Calculated properties

formula; functional; remark; result
SrSn0.25Zr0.75O3–BaZrO3 heterointerface, coherently strained to (001)-oriented SrSn0.25Zr0.75O3; a dielectric-dependent hybrid+SOC; -; "valence band offset E_v(SrSn0.25Zr0.75O3) − E_v(BaZrO3) -0.160 eV; calculated bandgap of SrSn0.25Zr0.75O3 6.24 eV; calculated bandgap of BaZrO3 5.30 eV"
PbHf0.75Sn0.25O3/Sr0.5Ca0.5HfO3 on Sr0.5Ca0.5HfO3(001); a dielectric-dependent hybrid+SOC; -; "valence band offset E_v(PbHf0.75Sn0.25O3) − E_v(Sr0.5Ca0.5HfO3) 1.051 eV; calculated bandgap of PbHf0.75Sn0.25O3 3.102 eV; calculated bandgap of Sr0.5Ca0.5HfO3 6.492 eV"
Ge–GaSb0.1875As0.8125 heterointerface, coherently strained to (110)-oriented Ge; HSE06+SOC; -; "valence band offset E_v(Ge) − E_v(GaSb0.1875As0.8125) 0.268 eV; calculated bandgap of Ge 0.716 eV; calculated bandgap of GaSb0.1875As0.8125 1.043 eV"
Ge0.125Si0.875–Sn0.09375Si0.90625 heterointerface, coherently strained to (110)-oriented Si0.75Ge0.25; HSE06+SOC; -; "valence band offset E_v(Ge0.125Si0.875) − E_v(Sn0.09375Si0.90625) -0.224 eV; calculated bandgap of Ge0.125Si0.875 1.05 eV"
β-Ga1.75Al0.25O3–β-Ga1.75In0.25O3 heterointerface, coherently strained to (010)-oriented β-Al0.5Ga1.5O3; a dielectric-dependent hybrid+SOC; this method failed a lab check: barrier for holes; valence band offset E_v(β-Ga1.75Al0.25O3) − E_v(β-Ga1.75In0.25O3) 0.022 eV
Sr0.5Pb0.5Zr0.5Hf0.5O3–LaY0.5Al0.5O3 heterointerface, coherently strained to (001)-oriented LaY0.5Al0.5O3; a dielectric-dependent hybrid+SOC; -; "valence band offset E_v(Sr0.5Pb0.5Zr0.5Hf0.5O3) − E_v(LaY0.5Al0.5O3) 0.739 eV; calculated bandgap of Sr0.5Pb0.5Zr0.5Hf0.5O3 3.984 eV; calculated bandgap of LaY0.5Al0.5O3 6.715 eV"
GaSb–Hg0.4375Cd0.5625S0.6875Te0.3125 heterointerface, coherently strained to (110)-oriented InAs; HSE06+SOC; -; "valence band offset E_v(GaSb) − E_v(Hg0.4375Cd0.5625S0.6875Te0.3125) 0.928 eV; calculated bandgap of GaSb 0.619 eV; calculated bandgap of Hg0.4375Cd0.5625S0.6875Te0.3125 0.657 eV"
Ca0.5Sr0.5SnO3–YScO3 heterointerface, coherently strained to (001)-oriented SrTiO3; a dielectric-dependent hybrid+SOC; -; "valence band offset E_v(Ca0.5Sr0.5SnO3) − E_v(YScO3) -0.902 eV; calculated bandgap of Ca0.5Sr0.5SnO3 4.999 eV; calculated bandgap of YScO3 6.835 eV"
β-Al0.25In0.25Ga1.5O3–β-In0.5Al0.5GaO3 heterointerface, coherently strained to (001)-oriented β-Al0.25In0.25Ga1.5O3; a dielectric-dependent hybrid+SOC; this method failed a lab check: barrier for holes; valence band offset E_v(β-Al0.25In0.25Ga1.5O3) − E_v(β-In0.5Al0.5GaO3) -0.172 eV
In0.0625Ga0.9375As/Hg0.4375Zn0.5625S0.875Se0.0625Te0.0625 on Ge(110); HSE06+SOC; -; "valence band offset E_v(In0.0625Ga0.9375As) − E_v(Hg0.4375Zn0.5625S0.875Se0.0625Te0.0625) 0.888 eV; calculated bandgap of In0.0625Ga0.9375As 1.204 eV; calculated bandgap of Hg0.4375Zn0.5625S0.875Se0.0625Te0.0625 1.440 eV"
PbHfO3/LaSc0.25Lu0.75O3 on La0.5Y0.5In0.75Lu0.25O3(001); a dielectric-dependent hybrid+SOC; -; "valence band offset E_v(PbHfO3) − E_v(LaSc0.25Lu0.75O3) 0.360 eV; calculated bandgap of PbHfO3 3.582 eV; calculated bandgap of LaSc0.25Lu0.75O3 6.317 eV"
CaSnO3–PbTiO3 heterointerface, coherently strained to (001)-oriented LaAl0.5Sc0.5O3; a dielectric-dependent hybrid+SOC; -; "valence band offset E_v(CaSnO3) − E_v(PbTiO3) -1.88 eV; calculated bandgap of CaSnO3 5.12 eV; calculated bandgap of PbTiO3 2.45 eV"